Simulation summary

formula	symmetry	case	theory	remark	energy of substitution [eV]
tetragonal KAlF4	#119	point defect Cs_K, site fraction 1/8	PET-OMat-S (machine-learned potential)	-	0.00
hexagonal WSnSe4	#187	point defect Cr_W, site fraction 1/4	rev-vdW-DF2	doubtful	0.49
HfTiSe4	-	point defect Sb_Hf in a sheet, site fraction 1/6	PBEsol	-	3.72
trigonal ZrSnS2Te2	#156	point defect La_Zr, site fraction 1/4	PBE+D3(BJ)	-	-0.48
monoclinic Ta5NbN3	#8	point defect S_N (site 2 of 2), site fraction 1/9	SevenNet-l3i5 (machine-learned potential)	-	1.73
Mo2S2SeTe	P3m1	Sb substituting for Se, 1 in 4	r2SCAN+rVV10	doubtful: it includes the strain energy of another functional's geometry	1.80
rhombohedral InGa2N3	#146	point defect Cd_In (site 2 of 2), site fraction 1/4	PBE	-	2.16
NiB	Cmcm	Ag substituting for Ni, 1 in 12	MACE-MPA-0 (machine-learned potential)	-	3.19
rhombohedral Au2In3Sb	#160	point defect Ag_Au (next to 5 In and 3 Sb), site fraction 1/8	MACE-MPA-0 (machine-learned potential)	-	0.47
tetragonal WMoO6	#99	point defect F_O (next to 1 W), site fraction 1/24	PBEsol	-	-1.26
orthorhombic SnSi2Ge3	#31	point defect B_Si (site 1 of 2), site fraction 1/8	rev-vdW-DF2	doubtful	0.76
rhombohedral BeGeAs2	#160	point defect B_Be, site fraction 1/7	PET-MAD-S 1.6 (machine-learned potential)	-	1.24
trigonal La4Y2O9	#156	point defect Ba_La (site 3 of 4), site fraction 1/12	MACE-MPA-0 (machine-learned potential)	-	3.08
monoclinic In5N2P3	#8	point defect Ru_In (site 4 of 5), site fraction 1/15	PET-OMat-S (machine-learned potential)	-	0.50
trigonal MgYAg	#157	point defect Cu_Ag (9-fold site), site fraction 1/9	r2SCAN	-	0.29
monoclinic SiGe	#6	point defect Bi_Si (site 3 of 6), site fraction 1/12	PET-MAD-S 1.6 (machine-learned potential)	-	1.52
rhombohedral AuInTe2	#160	point defect As_Te (next to 3 Au and 1 In), site fraction 1/14	PBEsol	-	0.14
TiPtSe4	P-3m1	Sb substituting for Ti, 1 in 4	PBE+D3(BJ)	-	2.67
tetragonal Si3C	#115	point defect As_Si (next to 4 Si), doped at 1 in 24, biaxially strained by +1.2% in the (001) plane	rev-vdW-DF2	-	0.01
tetragonal W3MoO12	#75	point defect Ta_W (site 1 of 3), site fraction 1/6	PET-OMAD-S (machine-learned potential)	-	-0.81
SnSi	F-43m	B substituting for Sn, 1 in 16	PBE+D3	doubtful: it includes the strain energy of another functional's geometry	0.73
tetragonal CdCr2Se4	#141	point defect Pb_Cr, site fraction 1/8	PET-OMat-S (machine-learned potential)	-	0.93
rhombohedral WS2	-	point defect Cr_W, site fraction 1/16	PET-OMat-S+D3(BJ) (machine-learned potential)	-	0.50
rutile NiF2	-	point defect O_F, doped at 1 in 16, biaxially strained by -0.8% in the (001) plane	r2SCAN+rVV10	doubtful: it includes the strain energy of another functional's geometry	2.45